{"formula": "Bi2AlNaK2", "sg": "Ibam, #72", "xc": "r2SCAN with spin–orbit coupling", "valence spin splitting [meV]": 0.00, "valence spin splitting coefficient α [eV Å]": 0.00, "conduction spin splitting [meV]": 0.00, "conduction spin splitting coefficient α [eV Å]": 0.00}
{"formula": "Ti4O7", "sg": "P1, #1", "xc": "r2SCAN+U", "largest spin moment within a sphere [μB]": 0.61}
{"formula": "Mg2Cd3S4Te", "sg": "R3m", "case": "(11-20) surface, 6.3 Å film", "xc": "HISS", "calculated smallest direct gap [eV]": 3.026}
{"formula": "Cu3TlSe2", "sg": "C2/m, #12", "xc": "r²SCAN", "bulk over shear modulus": 2.78, "longitudinal sound speed [km/s]": 2.94, "transverse sound speed [km/s]": 1.45, "mean sound speed [km/s]": 1.63, "Debye temperature [K]": 179, "minimum lattice thermal conductivity [W/(m K)]": 0.45}
{"formula": "stillwellite-type LaSiBO5", "sg": "P31, #144", "case": "O-site vacancy (VO), Wyckoff position 3a at (-0.05, 0.95, 0.45), chemical potentials most favourable to the defect", "xc": "r2SCAN with HSE06 band edges", "remark": "further charges may be stable", "formation energy with Fermi level in mid gap [eV]": 0.90}
{"formula": "Bi2Ca4Sb", "sg": "I-42d, #122", "xc": "r2SCAN+rVV10", "quadrupole coupling size (Bi) [MHz]": 172, "highest NQR line (Bi) [MHz]": 28.3, "field gradient Vzz (Sb) [×10²¹ V/m²]": 5.20, "field gradient's asymmetry (Sb)": 0.00, "quadrupole coupling size (Sb) [MHz]": 68.2, "highest NQR line (Sb) [MHz]": 20.5}
{"formula": "SnPbTe2", "sg": "C2/m, #12", "xc": "MACE-MPA-0 (machine-learned potential)", "volume [Å³/atom]": 34.1}
{"formula": "ScNbIr2Bi2", "sg": "Pmn21", "xc": "r2SCAN with spin–orbit coupling", "r2SCAN gap with the coupling [eV]": 0.48}
{"formula": "AuPdY", "sg": "I4mm, #107", "xc": "r²SCAN", "wavelength (dip in reflectance) [nm]": 560, "reflectance (dip in reflectance) [%]": 33}
{"formula": "D019 Rh3Mo", "sg": "P63/mmc, #194", "xc": "r²SCAN", "density [g/cm³]": 12.00, "energy above competing phases [meV/atom]": -45, "cohesive energy [eV/atom]": 5.75, "states at Fermi level [per eV per atom]": 0.84}
{"formula": "AsTe2", "sg": "C2/m, #12", "xc": "rev-vdW-DF2", "volume [Å³/atom]": 30.7}
{"formula": "cubic BP(110) deposited on orthorhombic Zn2SnO4(100) [spinel (110)]", "xc": "r2SCAN+rVV10", "work of separation [J/m²]": 1.81, "shortest distance across [Å]": 1.54, "interface dipole [eV]": 0.01}
{"formula": "Al2WTi5", "sg": "I4/mmm, #139", "xc": "r²SCAN", "calculated band gap [eV]": 0.00}
{"formula": "Mg3Pt4Ga4", "sg": "Immm", "xc": "r²SCAN", "states at the Fermi level [per eV per atom]": 0.37}
{"formula": "Pd9FeHf2", "sg": "P4/mmm, #123", "xc": "r²SCAN", "shear modulus [GPa]": 86.7, "Young's modulus [GPa]": 226, "Poisson ratio": 0.30, "density [g/cm³]": 12.4, "hydrostatic bulk modulus [GPa]": 190, "universal anisotropy index": 0.41}
{"formula": "2H-WSe2", "sg": "P63/mmc", "case": "Co on W's site", "xc": "HSE", "transition level above valence band (0/-1) [eV]": 0.71, "transition level below conduction band (0/-1) [eV]": 0.81, "transition level above valence band (-1/-2) [eV]": 0.99, "transition level below conduction band (-1/-2) [eV]": 0.53}
{"formula": "anhydrite III (CaSO4)", "sg": "P6222, #180", "case": "free carriers (electrons)", "xc": "HSE06 with spin–orbit coupling", "Seebeck coefficient at 300 K (doping 1e+18 per cm³) [μV/K]": -434, "Seebeck coefficient at 300 K (doping 1e+19 per cm³) [μV/K]": -241, "Seebeck coefficient at 300 K (doping 1e+20 per cm³) [μV/K]": -85}
{"formula": "tetragonal MnIr(112) deposited on orthorhombic Pd3S(001)", "xc": "r2SCAN+rVV10", "work of separation [J/m²]": 3.60, "shortest distance across [Å]": 2.60}
{"formula": "InCuS2", "sg": "Pnma, #62", "xc": "r²SCAN", "energy above hull [meV/atom]": 66, "cohesive energy [eV/atom]": 3.62, "density [g/cm³]": 5.15, "experiment": "InCuS2 (chalcopyrite, I-42d): density = 4.75 g/cm³"}
{"formula": "PdNi2Al", "sg": "P4/mmm", "case": "-0.5% uniaxial strain along [001]", "xc": "HSE", "net magnetic moment [μB/atom]": 0.32}
{"formula": "Ge5Si11", "sg": "Cm, #8", "case": "(112) facet, outermost layer Ge2Si6, subsurface Ge3Si5", "xc": "r²SCAN", "work function [eV]": 4.92}
{"formula": "a-La27.3Si10.6O62.1", "xc": "r2SCAN with HSE06's shift", "remark": "a learned potential made the glass", "calculated Tauc gap [eV]": 5.485, "refractive index at 633 nm": 1.940}
{"formula": "P4mm BaTiO3(100) on Cmcm Sr3Sn2O7(100)", "xc": "r2SCAN+rVV10 with HSE06 band edges", "valence offset (film less substrate) [eV]": 0.480, "conduction offset (film less substrate) [eV]": -0.366}
{"formula": "AlMoCo2", "sg": "P4/mmm, #123", "xc": "r2SCAN with spin–orbit coupling", "orbital moments (spins along c, Co) [μB]": 0.053, "orbital moments (spins along a, Co) [μB]": 0.048}